First-principles data

According to r²SCAN, Gd$_{3}$CuGeS$_{7}$ (P6$_{3}$) (at a temperature of 600 K) has a frequency at 50% cumulative lattice thermal conductivity of 36 cm⁻¹ and a frequency at 90% cumulative lattice thermal conductivity of 79 cm⁻¹. At the r²SCAN level, Cu$_{2}$GaTe$_{3}$ (Cc) shows a K$_{0}$ of 57 GPa. At the r2SCAN+rVV10 level, MgAl$_{2}$Te$_{3}$Se (P1) shows a volume of 30.4 Å³ per atom. According to PBEsol+DMFT, CrPt$_{3}$Se$_{8}$ (C2/m) has a long-time d-shell moment in the paramagnet (maximum over sites) of 3.194 μB and a largest instantaneous d-shell magnetic moment of 3.424 μB.